First-principles data

Ag2 Si1 Sr1 Te4 (I222) by r2SCAN → calculated density 5.64 g/cm³, energy above the lowest-energy combination of other phases 14 meV/atom, energy of cohesion 3.23 eV per atom
orthorhombic NiIn$_4$ (#65), (010) surface by RPBE (remark: relaxed again to a volume 9% larger than its try's) → DFT (RPBE) adsorption energy for H* 0.39 eV, CO adsorption energy using the revised PBE functional of Hammer, Hansen and Nørskov 0.01 eV, difference in adsorption energy (H minus CO) calculated with the RPBE functional 0.39 eV